Task: estimate the LDA result for Mg2In2Se3Te2 in P-3m1.
Answer: calculated smallest valence-to-conduction band gap at the same k-point 1.228 eV

Task: estimate the M06-SX result for scheelite WCaO4.
Answer: calculated smallest valence-to-conduction band gap at the same k-point 6.311 eV

Task: estimate the r2SCAN0 result for AlInSTe in Pm ((001)-plane biaxial strain: -0.5%).
Answer: calculated smallest valence-to-conduction band gap at the same k-point 2.797 eV

Task: estimate the PBEsol+D3(BJ) result for MgBe3Se4 in P-43m (+3% biaxial strain in the (001) plane).
Answer: calculated smallest valence-to-conduction band gap at the same k-point 2.360 eV